According to PBEsol, ordered Mg$_{0.6}$Zn$_{0.2}$Cd$_{0.2}$ (Cm) (remark: doubtful: it relaxed to a cell whose proportions differ from the given one's by over 8%) has a volume of the unit cell (10 atoms) of 205.7 Å³.
At the PBEsol level, CsAsF6 (R-3) shows a volume of the unit cell (hexagonal axes, Z = 3) of 412.9 Å³ and a volume per atom of 17.20 Å³.
According to SevenNet-l3i5 (machine-learned potential), beta-MoNi$_4$ has a volume of the unit cell (Z = 2) of 116.8 Å³.
At the PBEsol level, L12 scandium trialuminide shows a volume of the unit cell of 67.56 Å³ and a number of atoms in the cell of 4.
According to r2SCAN, NbRh$_5$In$_4$ (P4/mmm) has a volume of the unit cell (Z = 1) of 163.2 Å³ and a volume per atom of 16.32 Å³.
At the PBEsol level, SrHfZrOs$_3$PtAl$_2$ (Pmmn) shows a volume of the unit cell of 330.5 Å³ and a number of atoms in the cell of 18.
According to HSE06, Mg6BeSe3Te4 (R3m) has a volume of the unit cell (hexagonal axes, Z = 3) of 1211 Å³.
At the r²SCAN+rVV10 level, lithium bismuthate (R$\bar{3}$) shows a volume of the unit cell (hexagonal axes) of 365.5 Å³ and a number of atoms in the cell of 30.